[r2SCAN shifted to the HSE06 gap] AgSbF6 (Fm-3m): direct-transition absorption onset at α = 10 × 10⁴ cm⁻¹ = 4.93 eV, optical absorption coefficient for vertical transitions at a wavelength of 589 nm = 0.00 per μm, η_max of an ideal 0.5 μm thick solar cell (direct transitions only) = 0.3 %